HSE run on GaRu2Sc3 (space group P4/mmm) finished: volume of the conventional unit cell (6 atoms) = 102.9 Å³
r2SCAN+rVV10 run on Ge7S3Tl4 (space group P-3m1) finished: volume of the conventional unit cell = 730.8 Å³, number of formula units Z = 2
GGA-PBEsol run on FeSiTi (space group P6_3/mmc) finished: volume of the unit cell = 74.55 Å³, number of atoms in the cell = 6
GGA-PBE run on Ga2SrZn2 (space group P4/nmm) finished: volume of the conventional unit cell = 209.1 Å³, number of atoms in the cell = 10, volume per atom = 20.91 Å³
PET-OMAD-S (machine-learned potential) run on Cd3SSe2 (space group P3m1) finished: volume of the conventional unit cell (Z = 1) = 161.8 Å³
r²SCAN run on K2NbO6V (space group R3m) finished: unit cell volume (hexagonal axes) = 373.8 Å³, number of atoms in the cell = 30
r2SCAN0 run on cadmium chloride (space group R-3m) finished: unit-cell volume (hexagonal axes) = 236.1 Å³, number of atoms in the cell = 9
MACE-MPA-0+D3(BJ) (machine-learned potential) run on GaInS2 (space group P-3m1) finished: volume of the unit cell = 198.0 Å³, number of atoms in the cell = 8, volume per atom = 24.75 Å³
r2SCAN+rVV10 run on Ca3N2 (space group P-3m1) finished: conventional cell volume (Z = 1) = 84.55 Å³
r²SCAN run on Nd3Ni2O9Ta (space group P2_1/c) finished: conventional cell volume (60 atoms) = 733.2 Å³
r²SCAN run on orthorhombic lithium thiogallate finished: unit cell volume = 321.0 Å³, number of formula units Z = 4
r2SCAN+rVV10 run on Ag3Br2I2 (space group P-1) finished: volume of the conventional unit cell = 194.2 Å³, number of atoms in the cell = 7
MACE-MPA-0+D3(BJ) (machine-learned potential) run on CsLiZnO2 (space group I-4m2) finished: volume of the conventional unit cell = 152.2 Å³, number of formula units Z = 2, volume per atom = 15.22 Å³
r²SCAN run on aluminum tribromide (space group C2/m) finished: volume of the unit cell = 456.8 Å³, number of formula units Z = 4
MACE-MPA-0 (machine-learned potential) run on Li7Mn5O12 (space group P2/m) finished: volume of the conventional unit cell = 221.5 Å³, number of atoms in the cell = 24
GGA-PBEsol run on Ge2Sn3 (space group Cm) finished: volume of the unit cell (20 atoms) = 469.8 Å³
r²SCAN run on Cd2Ir3MgRu3Ti3 (space group Imm2) finished: cell volume = 362.3 Å³, number of atoms in the cell = 24
r²SCAN run on InMg2S6U (space group R3) finished: conventional cell volume (hexagonal axes, Z = 3) = 660.3 Å³
PBE+D3(BJ) run on CdCl4Zn (space group C2/m) finished: unit-cell volume = 278.6 Å³, number of atoms in the cell = 12
r2SCAN+rVV10 run on Bi3HO4S (space group P2_1/m) finished: volume of the unit cell = 273.8 Å³, number of atoms in the cell = 18, volume per atom = 15.21 Å³
r2SCAN+rVV10 run on Ag2BaS2SiTe2 (space group C2) finished: volume of the unit cell = 426.7 Å³, number of formula units Z = 2
GGA-PBEsol run on Ta2W (space group P-3m1) finished: volume of the conventional unit cell = 104.5 Å³, number of atoms in the cell = 6
GGA-PBE run on rubidium tetrachloromanganate(II) (space group P2_1/m) finished: cell volume = 483.3 Å³, number of formula units Z = 2
PET-OMat-S (machine-learned potential) run on Ca8N4P (space group F-43m) finished: cell volume V = 1185 Å³, number of formula units Z = 4